Zr5BSb3 in P6_3/mcm, hexagonal was studied in r²SCAN, where its magnetic moment per formula unit equals 0.00 μB.